[r²SCAN+rVV10] ScRhGe in Pnma: volumetric mass density = 7.40 g/cc, E_hull (compound itself excluded from the hull) = 5 meV atom⁻¹, cohesive energy Ec = 5.76 eV atom⁻¹, DOS at EF = 0.34 per eV per atom
[r²SCAN+rVV10] Cs3C8 in R-3m: volumetric mass density = 2.50 g/cc, E_hull (compound itself excluded from the hull) = 22 meV atom⁻¹, cohesive energy Ec = 5.87 eV atom⁻¹, DOS at EF = 0.43 per eV per atom
[r²SCAN] CsNi3PbSn4 in P3m1: volumetric mass density = 6.87 g/cc, E_hull (compound itself excluded from the hull) = 60 meV atom⁻¹, cohesive energy Ec = 3.58 eV atom⁻¹, DOS at EF = 0.58 per eV per atom
[GGA-PBEsol] SrHf2N3 in P-3m1: volumetric mass density = 10.35 g/cc, DOS at EF = 0.20 per eV per atom
[r²SCAN] Ni3ZnAl2 in P-3m1: volumetric mass density = 7.00 g/cc, E_hull (compound itself excluded from the hull) = 4 meV atom⁻¹, cohesive energy Ec = 4.30 eV atom⁻¹, DOS at EF = 0.47 per eV per atom
[r²SCAN] Rb2TcOF4 in Cmc21: volumetric mass density = 3.73 g/cc, E_hull (compound itself excluded from the hull) = 134 meV atom⁻¹, cohesive energy Ec = 4.29 eV atom⁻¹
[GGA-PBEsol] La2Rh3IrSi4 in Ibam: volumetric mass density = 8.62 g/cc, DOS at EF = 0.52 per eV per atom
[r²SCAN] CsPd2Sb2 in C2/m: volumetric mass density = 6.37 g/cc, E_hull (compound itself excluded from the hull) = -32 meV atom⁻¹, cohesive energy Ec = 3.36 eV atom⁻¹, DOS at EF = 0.28 per eV per atom
[r²SCAN] In2ZrSi3O9 in P6_3/m: volumetric mass density = 4.22 g/cc, E_hull (compound itself excluded from the hull) = 85 meV atom⁻¹, cohesive energy Ec = 6.04 eV atom⁻¹
[r²SCAN+rVV10] RaSrAt4 in Pm: volumetric mass density = 6.42 g/cc, E_hull (compound itself excluded from the hull) = 39 meV atom⁻¹
[r²SCAN] LaDyMg2 in P4/mmm: volumetric mass density = 4.98 g/cc, DOS at EF = 1.09 per eV per atom
[r²SCAN] NdPd2Au in P4/mmm: volumetric mass density = 12.18 g/cc, E_hull (compound itself excluded from the hull) = 41 meV atom⁻¹, DOS at EF = 0.22 per eV per atom
[r²SCAN+U] BeCoO2 in Pna2_1: volumetric mass density = 4.58 g/cc, E_hull (compound itself excluded from the hull) = 28 meV atom⁻¹
[r²SCAN] AgAuF2 in I-42d: volumetric mass density = 9.64 g/cc, E_hull (compound itself excluded from the hull) = 303 meV atom⁻¹, cohesive energy Ec = 2.74 eV atom⁻¹, DOS at EF = 0.37 per eV per atom
[GGA-PBE] Li2PdTe in P6_3/mmc: volumetric mass density = 5.40 g/cc, E_hull (compound itself excluded from the hull) = 108 meV atom⁻¹, cohesive energy Ec = 3.02 eV atom⁻¹, DOS at EF = 0.08 per eV per atom
[r²SCAN+rVV10] K2Sc2Se3S in R3m: volumetric mass density = 3.64 g/cc, E_hull (compound itself excluded from the hull) = 5 meV atom⁻¹, cohesive energy Ec = 4.61 eV atom⁻¹
[r²SCAN+rVV10] AcTe in Fm-3m: volumetric mass density = 7.94 g/cc, E_hull (compound itself excluded from the hull) = -109 meV atom⁻¹, cohesive energy Ec = 4.94 eV atom⁻¹, DOS at EF = 0.62 per eV per atom
[r²SCAN] LaTaO4 in Cmcm: volumetric mass density = 7.45 g/cc, cohesive energy Ec = 7.36 eV atom⁻¹
[GGA-PBEsol] NiAs-type PtSb: volumetric mass density = 12.77 g/cc, DOS at EF = 0.46 per eV per atom
[optB86b-vdW] Y2GaI2 in P-3m1: volumetric mass density = 5.28 g/cc, E_hull (compound itself excluded from the hull) = 21 meV atom⁻¹, DOS at EF = 0.37 per eV per atom
[r²SCAN] MoSiO4 in C2/m: volumetric mass density = 4.96 g/cc, cohesive energy Ec = 5.93 eV atom⁻¹
[r²SCAN] Re4CoOs3 in Amm2: volumetric mass density = 20.54 g/cc, cohesive energy Ec = 7.46 eV atom⁻¹, DOS at EF = 0.65 per eV per atom
[r²SCAN+rVV10] Al3SbSe4 in P21/m: volumetric mass density = 4.00 g/cc, cohesive energy Ec = 3.90 eV atom⁻¹
[GGA-PBE] NaCuMn2S3 in Fmmm: volumetric mass density = 3.44 g/cc, E_hull (compound itself excluded from the hull) = -1 meV atom⁻¹, cohesive energy Ec = 3.76 eV atom⁻¹
[r²SCAN] Na2CoH5 in Fmm2: volumetric mass density = 2.04 g/cc, cohesive energy Ec = 2.38 eV atom⁻¹
[r²SCAN] BaCu in P6_3/mmc: volumetric mass density = 4.65 g/cc, cohesive energy Ec = 3.01 eV atom⁻¹, DOS at EF = 0.53 per eV per atom
[r²SCAN] Mg2PtSi in P63/mmc: volumetric mass density = 6.69 g/cc, E_hull (compound itself excluded from the hull) = -12 meV atom⁻¹, cohesive energy Ec = 4.11 eV atom⁻¹, DOS at EF = 0.20 per eV per atom
[r²SCAN] Ca2IrH5 in I4mm: volumetric mass density = 4.90 g/cc, E_hull (compound itself excluded from the hull) = -59 meV atom⁻¹, cohesive energy Ec = 3.59 eV atom⁻¹; vs observed: Ca2IrH5 (fluorite-type metal lattice, Fm-3m): density 4.8 g/cm³
[r²SCAN+rVV10] Ra4Ba2Au3As3 in P-3m1: volumetric mass density = 7.12 g/cc, E_hull (compound itself excluded from the hull) = 87 meV atom⁻¹, cohesive energy Ec = 3.63 eV atom⁻¹
[r²SCAN+rVV10] Cs2HgPdCl6 in I4/mmm: volumetric mass density = 4.52 g/cc, E_hull (compound itself excluded from the hull) = -17 meV atom⁻¹, cohesive energy Ec = 2.94 eV atom⁻¹
[r²SCAN] bismuth trifluoride in P-3m1: volumetric mass density = 6.69 g/cc, cohesive energy Ec = 3.78 eV atom⁻¹; vs observed: BiF3 (phase not stated): density 8.25 g/cm³ (293 K), cohesive energy 3.47 eV per atom (heats of formation)
[r²SCAN] ZrVSi in P4/nmm: volumetric mass density = 5.78 g/cc, E_hull (compound itself excluded from the hull) = -68 meV atom⁻¹, cohesive energy Ec = 5.82 eV atom⁻¹, DOS at EF = 0.42 per eV per atom